First-principles data

Q: What does r2SCAN meta-GGA give for La2NiPtO6 (space group P21/c)?
A: The magnetic moment is 0.00 μB/formula unit.

Task: estimate the r2SCAN meta-GGA result for Ni2ScSbO6 (space group R3).
Answer: magnetic moment 0.00 μB per formula unit

Task: estimate the GGA-PBEsol result for Fe2Pt5Ni3 (space group C2/m) (remark: another spin order may be lower).
Answer: magnetic moment 9.71 μB per formula unit

Q: What does r2SCAN meta-GGA give for CaHg(SeO3)2 (space group P21/c)?
A: The net moment per formula unit is 0.00 μB.

Task: estimate the RPBE result for B2 TmMg (space group Pm-3m) (remark: other calculations of this phase find no net moment).
Answer: total spin moment 1.58 μB/formula unit

Q: What does SCAN give for Os2Co3Ge (space group P-3m1) (remark: another spin order may be lower)?
A: The total spin moment per formula unit is 3.91 μB.

Q: What does r2SCAN+U give for Rb2Ni3InF12 (space group R-3m)?
A: The net magnetic moment is 5.00 μB per formula unit.

Task: estimate the r2SCAN meta-GGA result for Zn2PCl (space group I-42d).
Answer: magnetic moment 0.00 μB/formula unit

Task: estimate the r2SCAN meta-GGA result for LiCu2Si (space group Fm-3m).
Answer: total magnetic moment per formula unit 0.00 μB

Q: What does r2SCAN+U+rVV10 give for FePdOCl3 (space group Pm)?
A: The total magnetic moment is 0.00 μB/formula unit.

Task: estimate the rev-vdW-DF2 result for TlAsS4 (space group Pnc2).
Answer: net magnetic moment 0.00 μB/formula unit

Task: estimate the r2SCAN+rVV10 result for Ni2Ir2Cu (space group C2/m) (remark: the magnetic order is undecided).
Answer: magnetic moment 1.71 μB/formula unit

Q: What does r2SCAN meta-GGA give for CsAuTe (space group Pmma)?
A: The net moment per formula unit is 0.00 μB.

Task: estimate the HSE06 hybrid DFT result for VS (space group Fm-3m) (remark: not the ground state).
Answer: total spin moment 3.00 μB/formula unit

Q: What does r2SCAN meta-GGA give for LaYGa2O6 (space group Fddd)?
A: The total spin moment is 0.00 μB per formula unit.

Q: What does HSE06 hybrid DFT give for FeNi3 (space group Fmmm) (remark: another spin order may be lower)?
A: The magnetic moment is 5.69 μB per formula unit.

Q: What does r2SCAN+U give for UAmO4 (space group R-3m)?
A: The net magnetic moment is 7.00 μB per formula unit.

Task: estimate the DFT-LDA result for Mn6NaZnN2 (space group P4/mmm) (remark: another spin order may be lower).
Answer: magnetic moment 8.57 μB per formula unit

Task: estimate the r2SCAN meta-GGA result for TbRhH2 (space group Fm-3m) (remark: 4f moments left out; the magnetic order is undecided).
Answer: net magnetic moment 0.27 μB per formula unit

Task: estimate the r2SCAN+U+rVV10 result for FeSn2O2Cl2 (space group C2/m).
Answer: net moment per formula unit 0.00 μB

Task: estimate the r2SCAN+rVV10 result for Cs2Pb3S4 (space group C2/c).
Answer: magnetic moment 0.00 μB per formula unit

Task: estimate the r2SCAN+U result for Zn2Cr2O7 (space group C2/c).
Answer: total spin moment per formula unit 2.00 μB

Q: What does SCAN+rVV10 give for Co3NiCu2 (space group P4mm) (remark: another spin order may be lower)?
A: The magnetic moment per formula unit is 6.08 μB.

Q: What does r2SCAN meta-GGA give for MnRuPtAl (space group F-43m)?
A: The net magnetic moment is 0.00 μB per formula unit.